## Cs₄AcPa₃O₁₂ (No. 229)
DFT (r2SCAN) results
convex hull distance ΔE_hull: 66 meV per atom
cohesive energy Ec: 5.97 eV atom⁻¹
N(EF): 0.44 per eV per atom
γ_bare: 21.0 mJ/(mol K²)
theoretical density: 7.39 g/cc
E_form (SOC): -3.041 eV atom⁻¹

## Na₂CoGeO₄ (No. 31)
r2SCAN+U results
50 K vibrational entropy: 11.2 J/(mol K)
100 K vibrational entropy: 42.4 J/(mol K)
200 K vibrational entropy: 110.4 J/(mol K)
298 K vibrational entropy: 167.2 J/(mol K)
600 K vibrational entropy: 288.0 J/(mol K)
1000 K vibrational entropy: 385.6 J/(mol K)

## CrNiIr2 (P4/mmm)
DFT (r2SCAN) results
convex hull distance ΔE_hull: 65 meV per atom
cohesive energy Ec: 5.72 eV atom⁻¹
N(EF): 1.28 per eV per atom
γ_bare: 12.04 mJ/(mol K²)
theoretical density: 15.87 g/cc
E_form (SOC): -0.131 eV atom⁻¹

## Pd₃Ni₁₃ (No. 187)
PBEsol+DMFT results
electronic specific-heat coefficient γ: 383.8 mJ/(mol K²)